First-principles data

With PBEsol, we obtain for BeMgGe2P4 [I-4] (-3.6% biaxial strain in the (001) plane, other dimensions held) a calculated band gap of 0.90 eV. Calculations on Zn3Cd2S3Te2 [R3m] with B3LYP yield a calculated band gap of 1.54 eV. Calculations on ZnScNpO6 [P-31c] with HSE06 yield a calculated band gap of 2.69 eV. With HSE06, we obtain for ordered LaP0.2Sb0.8 [I4/mmm] (+3.6% biaxial strain in the (001) plane) a calculated band gap of 0.00 eV. With DD-r²SCANH, we obtain for ZnMgSSe [P63mc] (at 2 GPa) a calculated band gap of 3.83 eV. With HSE06, we obtain for Fe3Ge [Pm-3n] a calculated band gap of 0.00 eV. Calculations on MgCd2S2Te [I-4m2] with DD-PBE0 yield a calculated band gap of 2.01 eV. Calculations on TiPt3S6Te2 [P3m1] with LDA yield a calculated band gap of 0.00 eV. With HSE06, we obtain for CrLiCl4 [Imma] a calculated band gap of 3.10 eV. Calculations on Mn12Nd [I-4m2] with r2SCAN (remark: 4f levels left out) yield a calculated band gap of 0.00 eV. Calculations on GeSc4Se7 [P-3m1] (+1.5% uniaxial strain along [11-20]) with HSE06 yield a calculated band gap of 1.67 eV. With r2SCAN, we obtain for Hg6AgF12 [R-3] a calculated band gap of 0.00 eV.